Calculated properties

| crystal | space group | functional | result |
|---|---|---|---|
| NbW | R-3m, No. 166 | r2SCAN | unit cell volume (hexagonal axes, Z = 3) 104.1 Å³ |
| wurtzite beryllium selenide | - | PBE+D3 | unit cell volume (Z = 2) 68.72 Å³ |
| LiAu2PbSn2 | R3m, No. 160 | PBEsol | unit cell volume (hexagonal axes, Z = 3) 424.7 Å³ |
| LuBiSi2O7 | C2, No. 5 | MACE-MPA-0 (machine-learned potential) | unit-cell volume 295.2 Å³; number of atoms in the cell 22; volume per atom 13.42 Å³ |
| Se (selenium) | Pm-3m, No. 221 | PBEsol | unit cell volume (1 atom) 21.64 Å³ |
| HgSiN2 | R3m, No. 160 | PET-OMAD-S (machine-learned potential) | unit cell volume (hexagonal axes) 146.8 Å³; number of atoms in the cell 12; volume per atom 12.23 Å³ |
| GeC (germanium carbide) | P21/m, No. 11 | r2SCAN+rVV10 | cell volume 1298 Å³; number of formula units Z 40; volume per atom 16.23 Å³ |
| Pb3Si | P-6m2, No. 187 | r2SCAN | cell volume V (Z = 2) 230.5 Å³; volume per atom 28.81 Å³ |
| Ga2SbS | C2/m, No. 12 | PET-OMAD-S (machine-learned potential) | volume of the conventional unit cell (8 atoms) 163.1 Å³; volume per atom 20.38 Å³ |
| HfTaGa | P4/nmm | PET-OMat-S (machine-learned potential) | cell volume 112.9 Å³; number of formula units Z 2 |
| La4PtIn3 | Pmm2, No. 25 | HSE06 | cell volume 247.5 Å³; number of atoms in the cell 8; volume per atom 30.93 Å³ |
| Rb3Li2CuMg2ZnTeS5 | Imm2, No. 44 | r2SCAN+rVV10 | unit cell volume (30 atoms) 698.7 Å³; volume per atom 23.29 Å³ |
| K3GaO3 | C2/m | PBE | cell volume 522.8 Å³; number of atoms in the cell 28; volume per atom 18.67 Å³ |
| Sr3Zn2O5 | Ccce, No. 68 | r2SCAN | volume of the conventional unit cell 1230 Å³; number of atoms in the cell 80 |
| NiRu | R-3m, No. 166 | PBEsol | unit-cell volume (hexagonal axes, Z = 3) 72.19 Å³ |
| CrTaO4 | I41md | r2SCAN+U | unit-cell volume 261.6 Å³; number of atoms in the cell 24 |
| PtNiGeSi | Pm | PET-OMat-S (machine-learned potential) | cell volume V 116.3 Å³; number of atoms in the cell 8; volume per atom 14.53 Å³ |
| CaZnAl | C2/m, No. 12 | r2SCAN+SOC | unit-cell volume (Z = 4) 258.0 Å³ |
| Sc2N | P-3m1, No. 164 | SevenNet-l3i5 (machine-learned potential) | conventional cell volume (3 atoms) 49.34 Å³; volume per atom 16.45 Å³ |
| LiPbSb | F-43m | HSE06 | unit-cell volume (12 atoms) 378.4 Å³ |
| Nb4V2Si3C3 | C2/c | r2SCAN | cell volume 621.6 Å³; number of formula units Z 4 |
| GaAlP2 | P-4m2 | GFN1-xTB (tight binding) | unit cell volume 87.65 Å³; number of formula units Z 1 |
| FeCoGe4 | Cmmm | PBEsol | volume of the unit cell (12 atoms) 195.2 Å³ |
| FrOH·H2O | Cmc21, No. 36 | r2SCAN | conventional cell volume 333.8 Å³; number of atoms in the cell 24 |